DFT results

- ordered Sn0.75Ge0.25Se (Cm): r²SCAN atomic volume 33 A^3/atom
- Hf4 P1 Se5 (C2/m): r²SCAN calculated energy band gap 0.0 eV
- Fd-3m Fe3O4(100) on F-43m InP(100), fit 2: r2SCAN+rVV10 d_min (film–substrate) 2.19 Å, interfacial dipole shift -0.365 eV
- N2 Sc1 Y1 (C2/m): PBEsol softest optical mode frequency at q = 0 (negative if unstable) 61.80 1/cm